First-principles data

We ran PBEsol+DMFT at 600 K with a fixed double counting on FeZn (#123) and found that its magnetic ions' share of the states at the poorer edge of the gap by DMFT, taken as 0 if there is no gap or a wide band sets it is 0.00 %. We ran r²SCAN+DMFT at 600 K with a fixed double counting on Mn<sub>8</sub>CuAl<sub>3</sub>B<sub>8</sub> (#10) (double counting: fixed, bands: r2scan, kelvin: 600) and found that its magnetic ions' share of the states at the poorer edge of the gap by DMFT, taken as 0 if there is no gap or a wide band sets it is 0.00 %.